[r2SCAN+rVV10] CsLiBaBr4 [P21/m]: minimum lithium–bromine bond distance d_min = 2.43 Å, minimum barium–bromine bond distance d_min = 3.23 Å, minimum cesium–bromine bond distance d_min = 3.55 Å
[r2SCAN+U] Tl2HgNpBr6 [R3]: minimum neptunium–bromine bond distance d_min = 2.77 Å, minimum thallium–bromine bond distance d_min = 3.31 Å, minimum thallium–mercury bond distance d_min = 3.52 Å
[r2SCAN] Rb₂U₃PuO₁₂ [R3̄m, no. 166]: minimum uranium–oxygen bond distance d_min = 2.01 Å, minimum plutonium–oxygen bond distance d_min = 2.22 Å, minimum rubidium–oxygen bond distance d_min = 3.12 Å
[r2SCAN] Li₂CaAu₂As₂ [R3̄m, no. 166]: minimum gold–arsenic bond distance d_min = 2.56 Å, minimum lithium–arsenic bond distance d_min = 2.66 Å, minimum calcium–arsenic bond distance d_min = 3.17 Å
[r2SCAN] Mg₆AgGa₃ [P2₁/m, no. 11]: minimum magnesium–silver bond distance d_min = 2.80 Å, minimum magnesium–gallium bond distance d_min = 2.83 Å
[r2SCAN+U] CuNiCoF₆ [C2/c, no. 15]: minimum copper–fluorine bond distance d_min = 1.95 Å, minimum cobalt–fluorine bond distance d_min = 1.97 Å, minimum nickel–fluorine bond distance d_min = 1.97 Å
[r2SCAN] Cs₄RbNp₃O₁₂ [Immm, no. 71]: minimum neptunium–oxygen bond distance d_min = 1.84 Å, minimum rubidium–oxygen bond distance d_min = 2.65 Å, minimum cesium–oxygen bond distance d_min = 3.20 Å
[r2SCAN] La₇In [Fm3̄m, no. 225]: minimum lanthanum–indium bond distance d_min = 3.64 Å, shortest La–La distance = 3.64 Å
[r2SCAN+rVV10] C11H14CuN4O7 [P-1]: minimum oxygen–hydrogen bond distance d_min = 0.97 Å, minimum nitrogen–hydrogen bond distance d_min = 1.02 Å, minimum carbon–hydrogen bond distance d_min = 1.08 Å, minimum carbon–oxygen bond distance d_min = 1.24 Å, minimum carbon–nitrogen bond distance d_min = 1.33 Å, minimum copper–nitrogen bond distance d_min = 1.90 Å
[r2SCAN] RaSi(PO₄)₂ [C2/m, no. 12]: minimum phosphorus–oxygen bond distance d_min = 1.52 Å, minimum silicon–oxygen bond distance d_min = 1.73 Å, minimum radium–oxygen bond distance d_min = 2.84 Å
[r2SCAN] Ba2Pt2Ga3Sn [Cm]: minimum platinum–gallium bond distance d_min = 2.57 Å, minimum platinum–tin bond distance d_min = 2.72 Å, minimum barium–platinum bond distance d_min = 3.30 Å
[r2SCAN+U+rVV10] TlFe₂Br₆Cl₂ [P3̄, no. 147]: minimum iron–chlorine bond distance d_min = 2.14 Å, minimum iron–bromine bond distance d_min = 2.38 Å, minimum thallium–bromine bond distance d_min = 2.94 Å
[r2SCAN+rVV10] RbBa₄P₃O [I4/mcm, no. 140]: shortest P–P distance = 2.27 Å, minimum barium–oxygen bond distance d_min = 2.52 Å, minimum barium–phosphorus bond distance d_min = 3.26 Å, minimum rubidium–phosphorus bond distance d_min = 3.43 Å
[r2SCAN+rVV10] C16H23N3O6 [P1]: minimum hydrogen–oxygen bond distance d_min = 0.99 Å, minimum hydrogen–nitrogen bond distance d_min = 1.01 Å, minimum carbon–hydrogen bond distance d_min = 1.08 Å, minimum carbon–oxygen bond distance d_min = 1.22 Å, minimum carbon–nitrogen bond distance d_min = 1.29 Å, shortest C–C distance = 1.38 Å
[r2SCAN] Ca₂CuZn₃Ge₄ [P4̄m2, no. 115]: minimum zinc–germanium bond distance d_min = 2.43 Å, minimum copper–germanium bond distance d_min = 2.52 Å, minimum calcium–germanium bond distance d_min = 3.17 Å
[r2SCAN] FeNi [P6₃/mmc, no. 194]: minimum iron–nickel bond distance d_min = 2.51 Å
[r2SCAN] Cu₇Zn₄Al [P1̄, no. 2]: minimum copper–zinc bond distance d_min = 2.52 Å, minimum copper–aluminum bond distance d_min = 2.55 Å
[r2SCAN] Ti2VCoIr2Al2 [P-4m2]: minimum cobalt–aluminum bond distance d_min = 2.60 Å, minimum iridium–aluminum bond distance d_min = 2.60 Å, minimum titanium–cobalt bond distance d_min = 2.62 Å, minimum titanium–iridium bond distance d_min = 2.62 Å, minimum titanium–vanadium bond distance d_min = 2.65 Å
[r2SCAN] MgHf₂O₅ [Cmcm, no. 63]: minimum hafnium–oxygen bond distance d_min = 1.97 Å, minimum magnesium–oxygen bond distance d_min = 2.00 Å
[r2SCAN] CaSc₄Rh₅ [P4/mmm, no. 123]: minimum scandium–rhodium bond distance d_min = 2.69 Å, minimum calcium–rhodium bond distance d_min = 3.01 Å
[r2SCAN+rVV10] PbCd₄Te₅ [Imm2, no. 44]: minimum cadmium–tellurium bond distance d_min = 2.82 Å, minimum lead–tellurium bond distance d_min = 3.08 Å
[r2SCAN] Sc₄In₂O₉ [P3̄c1, no. 165]: minimum scandium–oxygen bond distance d_min = 2.06 Å, minimum indium–oxygen bond distance d_min = 2.13 Å
[r2SCAN+rVV10] CsAgHfSe₃ [P2₁/m, no. 11]: minimum silver–selenium bond distance d_min = 2.61 Å, minimum hafnium–selenium bond distance d_min = 2.62 Å, minimum cesium–selenium bond distance d_min = 3.54 Å
[r2SCAN] BeSnAsP [Cc, no. 9]: minimum beryllium–phosphorus bond distance d_min = 2.19 Å, minimum beryllium–arsenic bond distance d_min = 2.28 Å, minimum tin–phosphorus bond distance d_min = 2.53 Å
[r2SCAN+U] NaNpSnBr₆ [P3̄1c, no. 163]: minimum neptunium–bromine bond distance d_min = 2.91 Å, minimum sodium–bromine bond distance d_min = 2.96 Å, minimum tin–bromine bond distance d_min = 3.00 Å
[r2SCAN] HoAu₃Al₇ [R3̄c, no. 167]: minimum gold–aluminum bond distance d_min = 2.57 Å, minimum holmium–gold bond distance d_min = 3.22 Å
[r2SCAN+rVV10] trigonal Te [P3₁21, no. 152]: shortest Te–Te distance = 2.85 Å
[r2SCAN] Co3Ni3Cu [P63/m]: shortest Ni–Ni distance = 2.45 Å, shortest Co–Co distance = 2.46 Å, minimum cobalt–copper bond distance d_min = 2.47 Å
[r2SCAN] Fe13Ir3 [P4/mmm]: shortest Fe–Fe distance = 2.50 Å, minimum iron–iridium bond distance d_min = 2.52 Å
[r2SCAN+rVV10] RbKBr2 [R-3m]: minimum potassium–bromine bond distance d_min = 3.29 Å, minimum rubidium–bromine bond distance d_min = 3.41 Å
[r2SCAN] ZnIrF₆ [P3̄1c, no. 163]: minimum iridium–fluorine bond distance d_min = 1.95 Å, minimum zinc–fluorine bond distance d_min = 2.02 Å
[r2SCAN] Sc2Zn [Pnma]: minimum scandium–zinc bond distance d_min = 2.76 Å